| Compound | Space group | Case | Method | Remark | Result |
|---|---|---|---|---|---|
| α-quartz SiO2 | P3221 | C on Si's site | PBE0 | some electrons of C_Si(-2) may be the host's own; the host may rearrange around C_Si(-2) | metastable transition level ε(-1/-2) measured from the VBM 7.76 eV |
| ferroelectric orthorhombic HfO2 | - | indium atom occupying a hafnium lattice site | r²SCAN | some electrons of In_Hf(-3) may be the host's own; the host may rearrange around In_Hf(-3) | metastable transition level ε(-2/-3) measured from the VBM 4.49 eV |
| zinc-blende GaAs | F-43m | Se on As's site next to interstitial H | r²SCAN | - | metastable transition level ε(+2/+1) measured from the VBM 0.67 eV |
| hafnon (HfSiO4) | - | phosphorus atom occupying a silicon lattice site next to the hydrogen interstitial | r²SCAN | the host may rearrange around P_Si–H_i(-6); some electrons of P_Si–H_i(-6) may be the host's own; P_Si–H_i(-6) may not be converged | metastable transition level ε(-5/-6) measured from the VBM 5.29 eV |
| anatase TiO2 | - | magnesium atom occupying a titanium lattice site next to a nitrogen atom occupying an oxygen lattice site | HSE | Mg_Ti–N_O(+5) has rearranged away from the named sites; Mg_Ti–N_O(+5) may not be converged | metastable transition level ε(+5/+4) measured from the VBM 2.92 eV; metastable transition level ε(+5/+4) measured down from the CBM 0.73 eV |
| β-Ga2O3 | C2/m | C on O's site next to Cl on O's site | HSE | - | metastable transition level ε(+4/+3) measured from the VBM 2.02 eV; metastable transition level ε(+4/+3) measured down from the CBM 2.16 eV; metastable transition level ε(+3/+2) measured from the VBM 2.29 eV; metastable transition level ε(+3/+2) measured down from the CBM 1.89 eV; metastable transition level ε(+2/+1) measured from the VBM 1.64 eV; metastable transition level ε(+2/+1) measured down from the CBM 2.54 eV |
| alpha-GaN | - | fluorine atom occupying a nitrogen lattice site next to an oxygen atom occupying a nitrogen lattice site | HSE | - | metastable transition level ε(+3/+2) measured from the VBM 2.21 eV; metastable transition level ε(+3/+2) measured down from the CBM 0.99 eV; metastable transition level ε(+2/+1) measured from the VBM 1.87 eV; metastable transition level ε(+2/+1) measured down from the CBM 1.33 eV |
| C-type Y2O3 | - | germanium atom occupying an yttrium lattice site next to the hydrogen interstitial | PBE0 | some electrons of Ge_Y–H_i(-4) may be the host's own | metastable transition level ε(-3/-4) measured from the VBM 5.88 eV |
| α-Al2O3 | R-3c | Hf on Al's site next to Si on Al's site | HSE | Hf_Al–Si_Al(-4) can rearrange into a lower defect; some electrons of Hf_Al–Si_Al(-4) may be the host's own | metastable transition level ε(-3/-4) measured from the VBM 7.75 eV; metastable transition level ε(-3/-4) measured down from the CBM 0.36 eV |
| beta-Si3N4 | P6_3/m, #176 | germanium atom occupying a silicon lattice site next to the hydrogen interstitial | HSE | - | metastable transition level ε(+1/0) measured from the VBM 3.69 eV; metastable donor ionization energy (+1/0) 2.08 eV; metastable acceptor ionization energy (0/-1) 2.34 eV; metastable transition level ε(0/-1) measured down from the CBM 3.43 eV; metastable transition level ε(-1/-2) measured from the VBM 5.77 eV; metastable transition level ε(-1/-2) measured down from the CBM 0.01 eV |